{"compound": "La2NBr2F", "space_group": "Ibam", "method": "r2SCAN", "N quadrupolar coupling constant CQ (absolute value) [MHz]": 0.309, "maximum nitrogen nuclear quadrupole resonance (NQR) frequency [MHz]": 0.301, "principal EFG component Vzz at the Br site [×10²¹ V/m²]": 1.96, "asymmetry parameter η of the Br EFG tensor": 0.95, "Br quadrupolar coupling constant CQ (absolute value) [MHz]": 14.6, "maximum bromine nuclear quadrupole resonance (NQR) frequency [MHz]": 8.33}
{"compound": "CuSe3I", "space_group": "R-3m", "method": "r²SCAN+rVV10", "I quadrupolar coupling constant CQ (absolute value) [MHz]": 249, "maximum iodine nuclear quadrupole resonance (NQR) frequency [MHz]": 69.6}
{"compound": "CrNi2Pd", "space_group": "P4/mmm", "method": "r2SCAN", "Ni quadrupolar coupling constant CQ (absolute value) [MHz]": 2.68, "maximum nickel nuclear quadrupole resonance (NQR) frequency [MHz]": 1.41, "principal EFG component Vzz at the Pd site [×10²¹ V/m²]": 1.27, "asymmetry parameter η of the Pd EFG tensor": 0.00, "Pd quadrupolar coupling constant CQ (absolute value) [MHz]": 20.3, "maximum palladium nuclear quadrupole resonance (NQR) frequency [MHz]": 6.10}
{"compound": "CaIrZnGa", "space_group": "Amm2", "method": "r2SCAN", "Ga quadrupolar coupling constant CQ (absolute value) [MHz]": 28.0, "maximum gallium nuclear quadrupole resonance (NQR) frequency [MHz]": 14.7}
{"compound": "C5H12N2O", "space_group": "C2/c", "method": "r²SCAN+rVV10", "N quadrupolar coupling constant CQ (absolute value) [MHz]": 5.33, "maximum nitrogen nuclear quadrupole resonance (NQR) frequency [MHz]": 4.04}
{"compound": "SrBi2Te4", "space_group": "R-3m", "method": "r²SCAN+rVV10", "Bi quadrupolar coupling constant CQ (absolute value) [MHz]": 38.0, "maximum bismuth nuclear quadrupole resonance (NQR) frequency [MHz]": 6.34}
{"compound": "C15H10BBrF2N2", "space_group": "P-1", "method": "r²SCAN+rVV10", "Br quadrupolar coupling constant CQ (absolute value) [MHz]": 545, "maximum bromine nuclear quadrupole resonance (NQR) frequency [MHz]": 273}
{"compound": "Cs3Sc2CrSe6", "space_group": "C2/m", "method": "r²SCAN+rVV10", "Cr quadrupolar coupling constant CQ (absolute value) [MHz]": 1.13, "maximum chromium nuclear quadrupole resonance (NQR) frequency [MHz]": 0.616}